crystal & symmetry & system & theory & Sommerfeld coefficient γ [mJ/(mol K²)] \\
\hline
TiHfO & P3m1 & fixed HfZrO cell & PBEsol+DMFT & 2.805 \\
SnNi5 & Cmmm & - & PBEsol+DMFT & 30.726 \\
In3NiCo2 & P4/mmm & - & PBEsol+DMFT & 23.520 \\
MoWVTa & Cmmm & - & PBEsol+DMFT & 7.540 \\
InNi4Pt & P-6m2 & - & PBEsol+DMFT & 36.666 \\
InMoTaC & P-6m2 & - & PBEsol+DMFT & 4.444 \\
AuRhSr2N & P4/mmm & - & PBEsol+DMFT & 4.245 \\
AgPdY2 & P4/mmm & - & PBEsol+DMFT & 6.696 \\
Zr2RuSi3 & P63/mmc & - & PBEsol+DMFT & 9.246 \\
Al3Ni2 & P63/mmc & - & PBEsol+DMFT & 5.500 \\
NiCo3 & Pm-3m & - & PBEsol+DMFT & 81.20 \\
Al3Ti2ZrHf & Amm2 & - & PBEsol+DMFT & 10.976 \\
MoLiPO & Pmma & fixed LiMnPO cell & PBEsol+DMFT & 13.668 \\
Nb3W4Mo & P4/mmm & - & PBEsol+DMFT & 9.776 \\
Al3Co2Fe2Si & P4/mmm & [001] axis strained by +2%, remaining dimensions unchanged & PBEsol+DMFT & 31.544 \\
Ni6AlSe2 & I4mm & - & PBEsol+DMFT & 20.511 \\